DFT results

We ran PBEsol on Hf4Ru3Zn (P4/mmm) and found that its unit cell volume (8 atoms) is 133.8 Å³ and its volume per atom is 16.72 Å³.
We ran BEEF-vdW on hexagonal close-packed aluminum and found that its volume of the conventional unit cell is 32.82 Å³ and its number of atoms in the cell is 2.
We ran PBEsol on orthorhombic Mg2Cd2SeTe3 (Amm2) and found that its volume of the conventional unit cell is 512.6 Å³, its number of formula units Z is 2 and its volume per atom is 32.04 Å³.
We ran PBEsol on orthorhombic ZrPtGe2 (Pmn21) and found that its unit cell volume (8 atoms) is 138.9 Å³.
When orthorhombic V3Re4Si (Pmmm) is calculated with r²SCAN, the volume of the conventional unit cell is 108.9 Å³, the number of atoms in the cell is 8 and the volume per atom is 13.62 Å³.
When monoclinic molybdenum diselenide (MoSe2) (Cm) is calculated with GFN1-xTB (tight binding), the conventional cell volume (6 atoms) is 121.1 Å³ and the volume per atom is 20.19 Å³.
We ran rev-vdW-DF2 on orthorhombic In2ClBr (Amm2) and found that its volume of the unit cell is 246.3 Å³ and its number of atoms in the cell is 8.
We ran PBEsol on monoclinic KRb2Ag3O6 (C2/m) and found that its unit-cell volume (48 atoms) is 796.1 Å³.
We ran PBEsol on tetragonal YGe2 (I41/amd) and found that its unit cell volume is 253.0 Å³, its number of formula units Z is 4 and its volume per atom is 21.08 Å³.
When tetragonal Ni2Pd9Zn (P4/mmm) is calculated with r²SCAN, the volume of the unit cell (12 atoms) is 170.0 Å³ and the volume per atom is 14.17 Å³.
When tetragonal Ag2CuSiTe4 (I-42m) is calculated with PBEsol, the unit-cell volume (16 atoms) is 445.3 Å³.
When tetragonal Zr5Te4 (I4/m) is calculated with r²SCAN, the cell volume (18 atoms) is 457.9 Å³ and the volume per atom is 25.44 Å³.